According to r²SCAN+rVV10, Mo2NbHg2KTe2Se4 (C2) has a volumetric mass density of 7.40 g/cc and an E_coh of 3.74 eV/atom. According to PET-OMat-S (machine-learned potential), ZnCuRhHf (I-4m2) (remark: without LO-TO splitting) has a highest-frequency Γ mode without LO–TO splitting of 187 cm^-1.